Calculated properties

- Nb2Se9 [P-1]: r²SCAN+rVV10 modulus of elasticity in shear 12 GPa, Young's modulus E 30 GPa
- CaZrPt$_2$As$_2$ [P6$_3$/mmc, No. 194]: r2SCAN modulus of elasticity in shear 35 GPa, Young's modulus E 95 GPa
- GaCrS$_3$ [C2/c, No. 15]: r2SCAN modulus of elasticity in shear 46.8 GPa, Young's modulus E 118 GPa, Poisson ratio 0.27, theoretical density 3.85 g/cm3, bulk modulus 84.2 GPa, universal anisotropy index (5G_V/G$_R$ + K$_V$/K$_R$ − 6) 0.18
- ZrTe$_3$ [Cmcm, No. 63]: r²SCAN+D4 modulus of elasticity in shear 11 GPa, Young's modulus E 30 GPa
- SrAg2SnSe2S2 [C2]: r²SCAN+rVV10 modulus of elasticity in shear 15.0 GPa, Young's modulus E 40.4 GPa, Poisson ratio 0.35, theoretical density 5.36 g/cm3, bulk modulus 41.0 GPa, universal anisotropy index (5G_V/G$_R$ + K$_V$/K$_R$ − 6) 0.59
- calciborite (CaB$_2$O$_4$) [Pccn, No. 56]: r2SCAN modulus of elasticity in shear 58.5 GPa, Young's modulus E 151 GPa, Poisson ratio 0.29, theoretical density 2.88 g/cm3, bulk modulus 111 GPa, universal anisotropy index (5G_V/G$_R$ + K$_V$/K$_R$ − 6) 1.7 [experimental value: density = 2.885 g/cm³ (II, high-pressure form made at 12-15 kbar)]
- MnFe$_4$Ga [P$\bar{1}$, No. 2]: r2SCAN modulus of elasticity in shear 66.7 GPa, Young's modulus E 172 GPa, Poisson ratio 0.29, theoretical density 7.70 g/cm3, bulk modulus 134 GPa, universal anisotropy index (5G_V/G$_R$ + K$_V$/K$_R$ − 6) 3.5
- Ti$_6$C [R$\bar{3}$, No. 148]: r2SCAN modulus of elasticity in shear 69 GPa, Young's modulus E 177 GPa